First-principles data

Task: estimate the r²SCAN result for NaCu₅S₆ (#166).
Answer: unit cell volume (hexagonal axes) 609.5 Å³, number of formula units Z 3 and volume per atom 16.93 Å³

Task: estimate the r2SCAN+rVV10 result for AgScTe2 (P2/m).
Answer: unit cell volume (Z = 2) 228.6 Å³